Sr$_{2}$Ca$_{4}$Sb$_{3}$F$_{2}$ [I4/mmm, #139] / r2SCAN+rVV10 / electrons per atom (filled shells, Sb 5s): 1.8 / band centre from the Fermi level (filled shells, Sb 5s): -10.13 eV / electrons per atom (filled shells, Sb 5p): 5.0 / band centre from the Fermi level (filled shells, Sb 5p): -3.25 eV / electrons per atom (filled shells, F 2p): 5.8 / band centre from the Fermi level (filled shells, F 2p): -9.02 eV
intermetallic Ba$_{3}$In$_{4}$Sn$_{2}$ [C2/m, #12] / r2SCAN meta-GGA / electrons per atom (filled shells, Sn 5s): 1.4 / band centre from the Fermi level (filled shells, Sn 5s): -7.43 eV / electrons per atom (filled shells, Sn 5p): 3.3 / band centre from the Fermi level (filled shells, Sn 5p): -2.04 eV
magnesium platinum germanide Mg$_{8}$Pt$_{2}$Ge [C2/m, #12] / r2SCAN meta-GGA / electrons per atom (filled shells, Pt 5d): 9.5 / band centre from the Fermi level (filled shells, Pt 5d): -3.52 eV / electrons per atom (filled shells, Ge 4s): 1.8 / band centre from the Fermi level (filled shells, Ge 4s): -8.60 eV / electrons per atom (filled shells, Ge 4p): 4.4 / band centre from the Fermi level (filled shells, Ge 4p): -2.67 eV
Ba7Pd4Au [Cm] / r2SCAN meta-GGA / electrons per atom (filled shells, Ba 5p): 6.0 / band centre from the Fermi level (filled shells, Ba 5p): -14.18 eV / electrons per atom (filled shells, Pd 4d): 9.7 / band centre from the Fermi level (filled shells, Pd 4d): -2.69 eV / electrons per atom (filled shells, Au 5d): 9.8 / band centre from the Fermi level (filled shells, Au 5d): -4.85 eV
PtTeBr$_{2}$ [P$\bar{1}$, #2] / r2SCAN+rVV10 / electrons per atom (filled shells, Br 4p): 5.3 / band centre from the valence band top (filled shells, Br 4p): -2.54 eV
ZnGaPS [R3m, #160] / r2SCAN meta-GGA / electrons per atom (filled shells, Zn 3d): 10 / band centre from the valence band top (filled shells, Zn 3d): -6.71 eV / electrons per atom (filled shells, Ga 4s): 1.0 / band centre from the valence band top (filled shells, Ga 4s): -7.23 eV / electrons per atom (filled shells, Ga 4p): 1.8 / electrons per atom (filled shells, P 3p): 4.0
intermetallic HfZr$_{3}$ [P6$_{3}$/mmc, #194] / r2SCAN meta-GGA / electrons per atom (filled shells, Hf 5d): 2.9 / band centre from the Fermi level (filled shells, Hf 5d): -1.62 eV / electrons per atom (filled shells, Zr 4d): 3.1 / band centre from the Fermi level (filled shells, Zr 4d): -1.61 eV
lanthanum cobalt phosphide LaCo$_{3}$P$_{2}$ [Pmmn, #59] / r2SCAN meta-GGA / electrons per atom (filled shells, P 3p): 3.7 / band centre from the Fermi level (filled shells, P 3p): -4.71 eV